With HSE06+D3(BJ), we obtain for ScLuCl4Br2 (C2) (remark: doubtful: it includes the strain energy of another functional's geometry) an enthalpy of mixing ΔH_mix from the C2/m end members ScCl2Br and LuCl2Br of 1.607 meV/atom.